First-principles data

Within r2SCAN meta-GGA, BaHfF6 (space group R-3m) is found to have a shear modulus of 24.6 GPa, a Young's modulus of 64.3 GPa, a Poisson ratio of 0.31, a density of 5.78 g/cm³, a hydrostatic bulk modulus of 55.9 GPa and a universal anisotropy index of 0.79.
Within r²SCAN+U+rVV10, Co(PO₂Cl₂)Cl·H₂O (space group No. 14) is found to have a shear modulus of 13 GPa and a Young's modulus of 31 GPa.
Se₂SnY₃ (space group No. 71) was studied in r²SCAN+rVV10, where its shear modulus equals 45.2 GPa, its Young's modulus equals 112 GPa, its Poisson ratio equals 0.24, its density equals 5.81 g/cm³, its hydrostatic bulk modulus equals 72.4 GPa and its universal anisotropy index equals 1.1.
Ag₉AlS₆ (space group No. 1) was studied in r2SCAN meta-GGA, where its shear modulus equals 11.9 GPa, its Young's modulus equals 33.6 GPa, its Poisson ratio equals 0.41, its density equals 6.28 g/cm³, its hydrostatic bulk modulus equals 63.0 GPa and its universal anisotropy index equals 0.74.
Within r2SCAN meta-GGA, Al₆Pd₅Zn (space group No. 10) is found to have a shear modulus of 50.2 GPa, a Young's modulus of 136 GPa, a Poisson ratio of 0.36, a density of 7.37 g/cm³, a hydrostatic bulk modulus of 157 GPa and a universal anisotropy index of 3.4.
N₈Y₅Zr₃ (space group No. 166) was studied in r2SCAN meta-GGA, where its shear modulus equals 150 GPa and its Young's modulus equals 361 GPa.
Within r2SCAN meta-GGA, NO₃Sr₂Ta (space group No. 63) is found to have a shear modulus of 77.5 GPa, a Young's modulus of 196 GPa, a Poisson ratio of 0.27, a density of 6.72 g/cm³, a hydrostatic bulk modulus of 139 GPa and a universal anisotropy index of 0.17.
Within r2SCAN meta-GGA, CaTa2S4 (space group Pnnm) is found to have a shear modulus of 55 GPa and a Young's modulus of 136 GPa.
Ca₂O₆SnTi (space group No. 14) was studied in r2SCAN meta-GGA, where its shear modulus equals 101 GPa and its Young's modulus equals 254 GPa.
C₆H₆CaCl₂N₂O (space group No. 7) was studied in r²SCAN+rVV10, where its shear modulus equals 6.1 GPa, its Young's modulus equals 16.1 GPa, its Poisson ratio equals 0.33, its density equals 1.66 g/cm³, its hydrostatic bulk modulus equals 14.4 GPa and its universal anisotropy index equals 2.3.
C₂N₂O₂Sr (space group No. 9) was studied in r2SCAN meta-GGA, where its shear modulus equals 20 GPa and its Young's modulus equals 53 GPa.
Within r2SCAN meta-GGA, Ba4Y2Cu6O13 (space group Pmmm) is found to have a shear modulus of 56.3 GPa, a Young's modulus of 144 GPa, a Poisson ratio of 0.28, a density of 6.28 g/cm³, a hydrostatic bulk modulus of 101 GPa and a universal anisotropy index of 0.81.